Simulation summary

When InVSe2 in P-6m2 (+0.75% shear strain between [0001] and [1-100]) is calculated with PBEsol+DMFT, the electronic heat capacity coefficient γ is 5.844 mJ/(mol K²). We ran r2SCAN meta-GGA on CaCuSeF in P4/nmm, tetragonal and found that its vibrational entropy (50 K) is 15.2 J/(mol K), its vibrational entropy (100 K) is 46.4 J/(mol K), its vibrational entropy (200 K) is 98.4 J/(mol K), its vibrational entropy (298 K) is 134.4 J/(mol K), its vibrational entropy (600 K) is 201.6 J/(mol K) and its vibrational entropy (1000 K) is 252.0 J/(mol K). When NbMoSeTe3 in P3m1 is calculated with PBEsol+DMFT, the electronic heat capacity coefficient γ is 10.950 mJ/(mol K²). We ran PBEsol+DMFT on Hf2Ti4NiSb (hafnium titanium nickel antimonide) in Pm, monoclinic and found that its electronic heat capacity coefficient γ is 17.480 mJ/(mol K²). We ran PBEsol+DMFT on KBaV2O6 (potassium barium vanadium oxide) in Fm-3m, cubic and found that its electronic heat capacity coefficient γ is 9.30 mJ/(mol K²). When Cr2FeIr8 intermetallic in C2/m, monoclinic is calculated with r2SCAN meta-GGA, the energy above hull is 64 meV/atom, the cohesive energy is 6.40 eV/atom, the states at Fermi level is 0.76 per eV per atom, the unenhanced Sommerfeld coefficient is 19.8 mJ/(mol K²), the density is 18.59 g/cm³ and the formation energy with spin-orbit coupling is -0.161 eV/atom. When Cu2InBSe4 in I-42m, tetragonal is calculated with r2SCAN, quasi-harmonic to first order, at constant pressure, with the electrons' part, if any, the heat capacity at constant pressure at 300 K by r2SCAN is 184.0 J/(mol K). We ran DFT (PBEsol) on Ba2TiPtO6 (barium titanium platinum oxide) in Fm-3m, cubic and found that its lowest optical phonon at the zone centre (negative if imaginary) is 127.3 cm⁻¹, its mean linear thermal expansion coefficient at 300 K is 8.786 10⁻⁶/K, its mean Grüneisen parameter at 300 K is 1.806, its heat capacity at constant pressure at 300 K is 205.1 J/(mol K), its entropy at 298.15 K is 221.0 J/(mol K) and its birefringence (extraordinary less ordinary index) is 0.000. We ran PBEsol+DMFT on the (110) facet of ScPdNiGa intermetallic in F-43m, cubic (film 4.3 angstroms in thickness) and found that its electronic heat capacity coefficient γ is 4.512 mJ/(mol K²). When SrAu3Ga2 in C2/m is calculated with r2SCAN meta-GGA, the energy above hull is 27 meV/atom, the cohesive energy is 3.51 eV/atom, the states at Fermi level is 0.35 per eV per atom, the unenhanced Sommerfeld coefficient is 4.92 mJ/(mol K²), the density is 10.91 g/cm³ and the formation energy with spin-orbit coupling is -0.560 eV/atom. When BaNi5Ge3 in Cmcm is calculated with r2SCAN meta-GGA, the energy above hull is 3 meV/atom, the cohesive energy is 4.50 eV/atom, the states at Fermi level is 0.50 per eV per atom, the unenhanced Sommerfeld coefficient is 10.53 mJ/(mol K²) and the density is 7.71 g/cm³. When Ti3CrB4 in Pmmm is calculated with r2SCAN meta-GGA, the energy above hull is 42 meV/atom, the cohesive energy is 6.11 eV/atom, the states at Fermi level is 0.31 per eV per atom, the unenhanced Sommerfeld coefficient is 5.84 mJ/(mol K²) and the density is 4.94 g/cm³. We ran r2SCAN meta-GGA on Ag4In2Ga5 in Immm and found that its energy above hull is 92 meV/atom, its cohesive energy is 2.71 eV/atom, its states at Fermi level is 0.30 per eV per atom, its unenhanced Sommerfeld coefficient is 7.8 mJ/(mol K²) and its density is 7.90 g/cm³. We ran r2SCAN meta-GGA on Y2Ag7 in Cmcm and found that its energy above hull is 27 meV/atom, its cohesive energy is 3.36 eV/atom, its states at Fermi level is 0.65 per eV per atom, its unenhanced Sommerfeld coefficient is 13.86 mJ/(mol K²) and its density is 8.62 g/cm³. When Sr2BiF8 (strontium bismuth fluoride) in Immm, orthorhombic is calculated with r2SCAN meta-GGA, the energy above hull is 78 meV/atom, the cohesive energy is 4.45 eV/atom, the states at Fermi level is 0.26 per eV per atom, the unenhanced Sommerfeld coefficient is 6.8 mJ/(mol K²), the density is 5.81 g/cm³ and the formation energy with spin-orbit coupling is -3.227 eV/atom. When VMn2Ge (vanadium manganese germanide) in P4/mmm, tetragonal ((100) in-plane biaxial strain of +2.4%, no out-of-plane cell relaxation) is calculated with PBEsol+DMFT, the electronic heat capacity coefficient γ is 20.864 mJ/(mol K²). We ran r2SCAN meta-GGA on Nb3Pt2N (niobium platinum nitride) in P4132, cubic and found that its energy above hull is 20 meV/atom, its cohesive energy is 6.81 eV/atom, its states at Fermi level is 0.68 per eV per atom, its unenhanced Sommerfeld coefficient is 9.66 mJ/(mol K²), its density is 13.07 g/cm³ and its formation energy with spin-orbit coupling is -0.901 eV/atom. When Al2Ge3N4 in P21, monoclinic is calculated with PET-MAD, harmonic, at constant volume, on a structure that the potential relaxed and DFT didn't, the harmonic heat capacity at 298 K by a learned potential is 155.7 J/(mol K). When ice XI (H2O) is calculated with r2SCAN+rVV10, the vibrational entropy (50 K) is 4.2 J/(mol K), the vibrational entropy (100 K) is 11.1 J/(mol K), the vibrational entropy (200 K) is 23.4 J/(mol K), the vibrational entropy (298 K) is 33.9 J/(mol K), the vibrational entropy (600 K) is 60.0 J/(mol K) and the vibrational entropy (1000 K) is 85.5 J/(mol K). When MoAlN2 (molybdenum aluminum nitride) in I41/amd, tetragonal is calculated with PBEsol+DMFT, the electronic heat capacity coefficient γ is 4.028 mJ/(mol K²). When Rb2W3O9(TeO3) in P31c, trigonal is calculated with r2SCAN meta-GGA, the vibrational entropy (50 K) is 63 J/(mol K), the vibrational entropy (100 K) is 153 J/(mol K), the vibrational entropy (200 K) is 313 J/(mol K), the vibrational entropy (298 K) is 439 J/(mol K), the vibrational entropy (600 K) is 706 J/(mol K) and the vibrational entropy (1000 K) is 923 J/(mol K). When Na3Mn2PuSe6 (sodium manganese plutonium selenide) in C2/m, monoclinic is calculated with r2SCAN meta-GGA, the energy above hull is 13 meV/atom, the cohesive energy is 3.61 eV/atom, the states at Fermi level is 0.28 per eV per atom, the unenhanced Sommerfeld coefficient is 7.9 mJ/(mol K²), the density is 5.33 g/cm³ and the formation energy with spin-orbit coupling is -1.266 eV/atom. When VNi4Al intermetallic in C2/m, monoclinic is calculated with PBEsol+DMFT, the electronic heat capacity coefficient γ is 13.788 mJ/(mol K²). When Sc4C2SbTe in P-6m2, hexagonal is calculated with r2SCAN meta-GGA, the energy above hull is 15 meV/atom, the cohesive energy is 5.46 eV/atom, the states at Fermi level is 0.30 per eV per atom, the unenhanced Sommerfeld coefficient is 5.60 mJ/(mol K²), the density is 5.19 g/cm³ and the formation energy with spin-orbit coupling is -0.937 eV/atom.